Simulation summary

r2SCAN+rVV10 gives MnSi₂Bi in P4/nmm a max. atomic moment of 2.07 μB, a magnetisation μ0M of 0.00 T, a Fermi-level spin polarization magnitude of 0.00 % and a lowest energy among non-FM spin configurations, referenced to FM of -30 meV per magnetic atom. DFT-r2SCAN predicts that Sc₃MgRu₄ in Im-3m (spin-orbit: if heavy) has a r2SCAN square-wire resistivity ρ (w = 8 nm, T = 300 K, any SOC correction included) of 23.4 μΩ cm. DFT-r2SCAN predicts that Zr₆RhPd in R-3 has an absorption cross section per particle volume (C_abs/V) for a small sphere immersed in water, 400 to 700 nm of 15 μm²/μm³ and an absorption cross section per particle volume (C_abs/V) for a small sphere immersed in water, 700 to 1350 nm of 3.6 μm²/μm³. HISS predicts that tetragonal InTe (+0.8% strain applied along the [001] axis) has an optical absorption threshold at 10 per micron of 2.010 eV, an optical reflectivity at a wavelength of 589 nm of 38.94 %, a refractive index at 589 nm of 4.252, an extinction coefficient κ (λ = 589 nm) of 0.520, a refractive index at 193 nm of 1.177 and an extinction coefficient κ (λ = 193 nm) of 2.231.